According to r²SCAN, the Pt-Au compound PtAu₅ (No. 12) has an elastic stiffness C44 of 36.3 GPa, an elastic stiffness C55 of 29.4 GPa, an elastic stiffness C66 of 24.0 GPa, an elastic stiffness C15 of -3.2 GPa, an elastic stiffness C25 of -6.9 GPa and an elastic stiffness C35 of 12.7 GPa.